{"compound": "La₂H₄S", "space_group": "No. 166", "method": "DFT-r2SCAN", "average QTAIM atomic volume of La [Å^3]": 20.0, "average QTAIM atomic volume of H [Å^3]": 9.0, "average QTAIM atomic volume of S [Å^3]": 26.9}
{"compound": "PtAu4", "space_group": "Cmmm", "method": "DFT-r2SCAN", "average QTAIM atomic volume of Pt [Å^3]": 16.9, "average QTAIM atomic volume of Au [Å^3]": 17.7}
{"compound": "Ca2Au2Zn3", "space_group": "C2/m", "method": "DFT-r2SCAN", "average QTAIM atomic volume of Ca [Å^3]": 14.0, "average QTAIM atomic volume of Au [Å^3]": 28.7, "average QTAIM atomic volume of Zn [Å^3]": 18.6}
{"compound": "TiTa₅Nb₄", "space_group": "No. 123", "method": "DFT-r2SCAN", "average QTAIM atomic volume of Ti [Å^3]": 11.9, "average QTAIM atomic volume of Ta [Å^3]": 19.7, "average QTAIM atomic volume of Nb [Å^3]": 17.3}
{"compound": "Rb₂CuAuI₆", "space_group": "No. 12", "method": "r2SCAN+rVV10", "average QTAIM atomic volume of Rb [Å^3]": 31.0, "average QTAIM atomic volume of Cu [Å^3]": 15.6, "average QTAIM atomic volume of Au [Å^3]": 22.9, "average QTAIM atomic volume of I [Å^3]": 46.8}
{"compound": "Ti₂VAuC", "space_group": "No. 123", "method": "DFT-r2SCAN", "average QTAIM atomic volume of Ti [Å^3]": 9.7, "average QTAIM atomic volume of V [Å^3]": 10.8, "average QTAIM atomic volume of Au [Å^3]": 27.3, "average QTAIM atomic volume of C [Å^3]": 12.4}
{"compound": "Nb₃Si", "space_group": "No. 82", "method": "DFT-r2SCAN", "average QTAIM atomic volume of Nb [Å^3]": 16.6, "average QTAIM atomic volume of Si [Å^3]": 18.5}
{"compound": "C15 CeOs₂", "method": "DFT-r2SCAN", "average QTAIM atomic volume of Ce [Å^3]": 17.5, "average QTAIM atomic volume of Os [Å^3]": 18.6}
{"compound": "Cu6AuAl", "space_group": "P-6m2", "method": "DFT-r2SCAN", "average QTAIM atomic volume of Cu [Å^3]": 12.4, "average QTAIM atomic volume of Au [Å^3]": 17.8, "average QTAIM atomic volume of Al [Å^3]": 8.7}
{"compound": "Y₆SnSb₅", "space_group": "No. 12", "method": "r2SCAN+rVV10", "average QTAIM atomic volume of Y [Å^3]": 17.0, "average QTAIM atomic volume of Sn [Å^3]": 42.2, "average QTAIM atomic volume of Sb [Å^3]": 42.1}
{"compound": "Zr₂SeS₂", "space_group": "No. 15", "method": "DFT-r2SCAN", "average QTAIM atomic volume of Zr [Å^3]": 13.5, "average QTAIM atomic volume of Se [Å^3]": 28.6, "average QTAIM atomic volume of S [Å^3]": 25.3}
{"compound": "Fr₂ZnSe₂", "space_group": "No. 72", "method": "r2SCAN+rVV10", "average QTAIM atomic volume of Fr [Å^3]": 44.1, "average QTAIM atomic volume of Zn [Å^3]": 13.9, "average QTAIM atomic volume of Se [Å^3]": 39.7}
{"compound": "Mg5Pd6As", "space_group": "Cmmm", "method": "DFT-r2SCAN", "average QTAIM atomic volume of Mg [Å^3]": 5.5, "average QTAIM atomic volume of Pd [Å^3]": 23.8, "average QTAIM atomic volume of As [Å^3]": 17.6}
{"compound": "SrRh₂SiP", "space_group": "No. 107", "method": "DFT-r2SCAN", "average QTAIM atomic volume of Sr [Å^3]": 16.9, "average QTAIM atomic volume of Rh [Å^3]": 18.4, "average QTAIM atomic volume of Si [Å^3]": 15.2, "average QTAIM atomic volume of P [Å^3]": 18.6}
{"compound": "ScMg₆Ag", "space_group": "No. 187", "method": "DFT-r2SCAN", "average QTAIM atomic volume of Sc [Å^3]": 55.2, "average QTAIM atomic volume of Mg [Å^3]": 11.8, "average QTAIM atomic volume of Ag [Å^3]": 39.9}
{"compound": "FeSeO4", "space_group": "Pnma", "method": "r2SCAN+U", "average QTAIM atomic volume of Fe [Å^3]": 10.0, "average QTAIM atomic volume of Se [Å^3]": 8.1, "average QTAIM atomic volume of O [Å^3]": 14.8}
{"compound": "Ta₂MoAu", "space_group": "No. 123", "method": "DFT-r2SCAN", "average QTAIM atomic volume of Ta [Å^3]": 15.0, "average QTAIM atomic volume of Mo [Å^3]": 17.2, "average QTAIM atomic volume of Au [Å^3]": 21.4}
{"compound": "V₆GaSi", "space_group": "No. 200", "method": "DFT-r2SCAN", "average QTAIM atomic volume of V [Å^3]": 11.7, "average QTAIM atomic volume of Ga [Å^3]": 17.0, "average QTAIM atomic volume of Si [Å^3]": 17.7}
{"compound": "Ca₃TeS₂", "space_group": "No. 164", "method": "r2SCAN+rVV10", "average QTAIM atomic volume of Ca [Å^3]": 13.7, "average QTAIM atomic volume of Te [Å^3]": 44.0, "average QTAIM atomic volume of S [Å^3]": 34.3}
{"compound": "MoFe₅", "space_group": "No. 216", "method": "DFT-r2SCAN", "average QTAIM atomic volume of Mo [Å^3]": 15.6, "average QTAIM atomic volume of Fe [Å^3]": 11.9}
{"compound": "GdCrSeO₆", "space_group": "No. 163", "method": "r2SCAN+U", "average QTAIM atomic volume of Gd [Å^3]": 14.9, "average QTAIM atomic volume of Cr [Å^3]": 7.6, "average QTAIM atomic volume of Se [Å^3]": 6.2, "average QTAIM atomic volume of O [Å^3]": 12.8}
{"compound": "NbPd₄Pt₄", "space_group": "No. 139", "method": "DFT-r2SCAN", "average QTAIM atomic volume of Nb [Å^3]": 11.5, "average QTAIM atomic volume of Pd [Å^3]": 14.7, "average QTAIM atomic volume of Pt [Å^3]": 16.7}
{"compound": "ErPtGe", "space_group": "Pnma", "method": "DFT-r2SCAN", "average QTAIM atomic volume of Er [Å^3]": 15.0, "average QTAIM atomic volume of Pt [Å^3]": 24.3, "average QTAIM atomic volume of Ge [Å^3]": 17.3}
{"compound": "Zr₂GaP", "space_group": "No. 11", "method": "DFT-r2SCAN", "average QTAIM atomic volume of Zr [Å^3]": 15.3, "average QTAIM atomic volume of Ga [Å^3]": 19.4, "average QTAIM atomic volume of P [Å^3]": 21.1}
{"compound": "EuMoO₄Cl", "space_group": "No. 2", "method": "DFT-r2SCAN", "average QTAIM atomic volume of Eu [Å^3]": 15.3, "average QTAIM atomic volume of Mo [Å^3]": 11.0, "average QTAIM atomic volume of O [Å^3]": 16.7, "average QTAIM atomic volume of Cl [Å^3]": 31.7}
{"compound": "KCoOsP₂", "space_group": "No. 119", "method": "DFT-r2SCAN", "average QTAIM atomic volume of K [Å^3]": 20.2, "average QTAIM atomic volume of Co [Å^3]": 12.0, "average QTAIM atomic volume of Os [Å^3]": 19.1, "average QTAIM atomic volume of P [Å^3]": 22.3}
{"compound": "PtAg₆", "space_group": "No. 166", "method": "DFT-r2SCAN", "average QTAIM atomic volume of Pt [Å^3]": 19.9, "average QTAIM atomic volume of Ag [Å^3]": 16.5}
{"compound": "Au₄In₂Ge", "space_group": "No. 2", "method": "DFT-r2SCAN", "average QTAIM atomic volume of Au [Å^3]": 23.0, "average QTAIM atomic volume of In [Å^3]": 19.3, "average QTAIM atomic volume of Ge [Å^3]": 17.0}
{"compound": "AgHg₃Cl₈", "space_group": "No. 2", "method": "r2SCAN+rVV10", "average QTAIM atomic volume of Ag [Å^3]": 17.2, "average QTAIM atomic volume of Hg [Å^3]": 20.9, "average QTAIM atomic volume of Cl [Å^3]": 28.5}
{"compound": "ThCr2Si2-type TlCo₂Se₂", "space_group": "No. 139", "method": "DFT-r2SCAN", "average QTAIM atomic volume of Tl [Å^3]": 28.4, "average QTAIM atomic volume of Co [Å^3]": 12.5, "average QTAIM atomic volume of Se [Å^3]": 25.7}
{"compound": "Ba₂AlMoO₆", "space_group": "No. 139", "method": "r2SCAN+U", "average QTAIM atomic volume of Ba [Å^3]": 19.8, "average QTAIM atomic volume of Al [Å^3]": 3.4, "average QTAIM atomic volume of Mo [Å^3]": 9.3, "average QTAIM atomic volume of O [Å^3]": 12.2}
{"compound": "Ba₃Ag₃Al₈", "space_group": "No. 71", "method": "DFT-r2SCAN", "average QTAIM atomic volume of Ba [Å^3]": 29.1, "average QTAIM atomic volume of Ag [Å^3]": 30.0, "average QTAIM atomic volume of Al [Å^3]": 21.0}